Calculated properties

We ran r2SCAN on tetragonal Sn<sub>2</sub>Rh<sub>2</sub>Ba [I4/mmm, no. 139] and found that its Eliashberg coupling constant λ is 0.25, its percentage of the electron-phonon coupling constant λ from the three lowest branches is 50 %, its SC transition temperature (Tc) is 0.00 K, its superconducting critical temperature T<sub>c</sub> (anisotropic calculation) is 0.00 K, its phonon-enhanced Sommerfeld coefficient is 4.6 mJ/(K² mol of formula units) and its spin-summed density of states at the Fermi energy is 0.31 per eV per atom. When monoclinic MoO2 [P21/c] is calculated with r2SCAN, the Eliashberg coupling constant λ is 0.22, the percentage of the electron-phonon coupling constant λ from the three lowest branches is 6 %, the SC transition temperature (Tc) is 0.00 K, the superconducting critical temperature T<sub>c</sub> (anisotropic calculation) is 0.00 K, the phonon-enhanced Sommerfeld coefficient is 1.3 mJ/(K² mol of formula units) and the spin-summed density of states at the Fermi energy is 0.15 per eV per atom. When Y4SiSe2S [P2/m] is calculated with r2SCAN, the Eliashberg coupling constant λ is 0.30, the percentage of the electron-phonon coupling constant λ from the three lowest branches is 13 %, the SC transition temperature (Tc) is 0.00 K, the superconducting critical temperature T<sub>c</sub> (anisotropic calculation) is 0.00 K, the phonon-enhanced Sommerfeld coefficient is 8.1 mJ/(K² mol of formula units) and the spin-summed density of states at the Fermi energy is 0.33 per eV per atom. We ran r2SCAN on Ti2ZnGa3 [Cmmm] and found that its Eliashberg coupling constant λ is 0.25, its percentage of the electron-phonon coupling constant λ from the three lowest branches is 16 %, its SC transition temperature (Tc) is 0.00 K, its superconducting critical temperature T<sub>c</sub> (anisotropic calculation) is 0.00 K, its phonon-enhanced Sommerfeld coefficient is 7.5 mJ/(K² mol of formula units) and its spin-summed density of states at the Fermi energy is 0.42 per eV per atom.